Calculations on the cubic Lu2O3(110)/tetragonal AlInP2(112) [zincblende (110)] heterojunction with r2SCAN+rVV10 with HSE06 band edges yield a ΔEv (Lu2O3 relative to AlInP2) of -1.82 eV and a ΔEc (Lu2O3 relative to AlInP2) of 1.71 eV. With r2SCAN+rVV10 with HSE06 band edges, we obtain for the chalcopyrite CuAlTe2(001)/tetragonal InGaAs2(001) [zincblende (100)] heterojunction, fit 4 (remark: not checked against measurements) a ΔEv (CuAlTe2 relative to InGaAs2) of 0.13 eV and a ΔEc (CuAlTe2 relative to InGaAs2) of 1.68 eV. With r2SCAN+rVV10 with HSE06 band edges, we obtain for the tetragonal PbClF(001)/SiC(110) (F-43m) heterojunction a ΔEv (PbClF relative to SiC) of -1.76 eV. Calculations on P-4m2 Si3Ge(210) [diamond structure (310)] on Ibam SiSe2(110) with r2SCAN+rVV10 with HSE06 band edges yield a ΔEv (Si3Ge relative to SiSe2) of 1.76 eV and a ΔEc (Si3Ge relative to SiSe2) of -0.07 eV.